DFT results

formula  space group  theory  remark  result
Ni$_{2}$MgLa  Pmma  PBEsol  -  total magnetic moment 0.00 μB/formula unit
NiTa$_{2}$As  P2$_{1}$/m  r2SCAN  -  total spin moment 0.00 μB per formula unit
WCo$_{2}$MgSr$_{6}$O$_{14}$  P4/n  r2SCAN+U  the magnetic order is undecided  magnetic moment 6.0 μB/formula unit
CrAu$_{2}$TlF$_{6}$  Fm-3m  r2SCAN  -  net moment 0.00 μB/formula unit
SnRh$_{2}$Ac  Cmcm  r2SCAN  -  total magnetic moment 0.00 μB per formula unit
SnInRhZr$_{7}$  P4/mmm  PBEsol  -  magnetic moment 0.00 μB/formula unit
ThRu3Si2  P6/mmm  r2SCAN  -  total spin moment 0.00 μB/formula unit
Hf$_{2}$MgLi$_{2}$N$_{4}$  R-3m  r2SCANh  -  net magnetic moment 0.00 μB per formula unit
BeNi$_{2}$BaGe  Pnma  r2SCAN+rVV10  -  total magnetic moment 0.00 μB/formula unit
IrZnIn2  P42/mnm  r2SCAN  -  magnetic moment per formula unit 0.00 μB
LaSiCN  I2$_{1}$2$_{1}$2$_{1}$  HSE06  -  total spin moment 0.00 μB/formula unit
CsKIn2F6  Cm  r2SCAN+rVV10  -  total spin moment 0.00 μB/formula unit
CuSc7S6  R-3  r2SCAN  -  magnetic moment 0.00 μB per formula unit
Ga$_{7}$Zn$_{2}$K$_{2}$P$_{9}$  Imm2  r2SCAN+rVV10  -  total spin moment 0.00 μB per formula unit
Fe3CuSbP  Pmc21  PBE  another spin order may be lower  magnetic moment per formula unit 3.80 μB
Rb4W4O13  Cmcm  r2SCAN  -  total magnetic moment 0.00 μB per formula unit
NaSi$_{2}$BO$_{6}$  P4$_{3}$  PBEsol  -  magnetic moment 0.00 μB/formula unit
Rh$_{2}$Ge$_{3}$O$_{9}$  C2/c  r2SCAN  -  net magnetic moment 0.00 μB per formula unit
RuO$_{7}$N$_{2}$  P-42$_{1}$m  r2SCAN+rVV10  -  net moment per formula unit 0.00 μB
Rh$_{7}$Y$_{4}$Ge$_{6}$  C2/m  r2SCAN  -  net magnetic moment 0.00 μB/formula unit
K3Ta(O2)4  I-42m  r2SCAN  -  magnetic moment 0.00 μB per formula unit
Au$_{4}$Mn  I4/m  PBEsol  -  total spin moment per formula unit 4.18 μB
CrGe$_{2}$F$_{6}$  P-1  LDA+U  another spin order may be lower  total spin moment 4.00 μB per formula unit
Ga$_{2}$CsF$_{6}$  Fd-3m  r2SCAN  -  magnetic moment 0.00 μB per formula unit
cubic SrF$_{2}$  Fm-3m  r2SCAN+rVV10  -  magnetic moment per formula unit 0.00 μB
NiAs-type IrTe  -  r2SCAN  -  total magnetic moment 0.00 μB/formula unit
ReMoS$_{4}$  P-6m2  r2SCAN  another spin order may be lower  total magnetic moment 0.85 μB per formula unit
Mn$_{4}$GeSiC$_{2}$  P-6m2  r2SCAN  -  total spin moment 0.00 μB/formula unit
Mo$_{2}$O$_{3}$  Pbcn  HSE06  -  magnetic moment per formula unit 0.00 μB
GeSi2N4  Pm  r2SCAN  -  total spin moment per formula unit 0.00 μB
CoMo$_{2}$As$_{3}$  R-3m  r2SCAN+rVV10  the magnetic order is undecided  total spin moment 0.00 μB/formula unit
NbVS$_{4}$  Cmmm  PBE  another spin order may be lower  total spin moment 1.09 μB per formula unit